First-principles data

## MgFeAlO4 (Imma)
r2SCAN+U results
cell volume V: 277.2 Å³
number of atoms in the cell: 28